Calculated properties

DFT-PBEsol gives zinc-blende gallium phosphide [F-43m] a unit cell volume of 160.7 Å³ and a number of formula units Z of 4. DFT-PBE gives K2PdBr4 [P4/mmm] a unit cell volume of 251.9 Å³ and a number of formula units Z of 1. rev-vdW-DF2 gives PtSSe [P6_3mc] a unit cell volume (Z = 2) of 122.3 Å³. DFT-r2SCAN gives Fe2P2Pr [I4/mmm] a cell volume (10 atoms) of 164.7 Å³. DFT-PBEsol gives HfIn2Ti3 [P4/mmm] a unit cell volume of 113.1 Å³, a number of formula units Z of 1 and a volume per atom of 18.84 Å³. revPBE predicts that Cu2MnAl Heusler alloy [Fm-3m] has a volume of the conventional unit cell of 213.9 Å³ and a number of atoms in the cell of 16. PET-OMat-S (machine-learned potential) gives AgCdNaSiTe4 [I-4] a unit cell volume (Z = 2) of 547.1 Å³ and a volume per atom of 34.19 Å³. BLYP gives Si5Sn3 [R3m] a cell volume (hexagonal axes) of 662.6 Å³ and a number of formula units Z of 3.